DFT results

| crystal | space group | functional | remark | result |
|---|---|---|---|---|
| TiLi | Pm-3m | r2SCAN | another spin order may be lower | total moment μ<sub>tot</sub> 1.12 μB per formula unit |
| barium orthoborate | C2/c | PBEsol | - | net moment 0.00 μB/formula unit |
| MgCu2-type YFe<sub>2</sub> | - | r2SCAN | - | total magnetic moment per formula unit 3.70 μ_B |
| NaCl-type tin antimonide | - | r2SCAN+rVV10 | - | total spin moment per formula unit 0.00 μB |
| Sr<sub>2</sub>YCo<sub>3</sub>O<sub>8</sub> | I4/mcm | r2SCAN | - | magnetic moment per formula unit 0.00 μB |
| NdRh2GeSi | P4/mmm | r2SCAN | 4f moments left out | magnetic moment per formula unit 0.00 μB |
| Li<sub>4</sub>ZnAl | P3m1 | r2SCAN | - | magnetic moment per formula unit 0.00 μB |
| Fe<sub>2</sub>Pt<sub>3</sub>Mn<sub>3</sub> | P4mm | PBEsol | doubtful; another spin order may be lower | magnetic moment 3.77 μB per formula unit |